Simulation summary

monoclinic Sn3S4 (C2/m) | HSE06 | calculated smallest direct gap 0.74 eV | calculated E_gap with SO coupling 0.74 eV | calculated minimum direct band gap with spin-orbit coupling 0.74 eV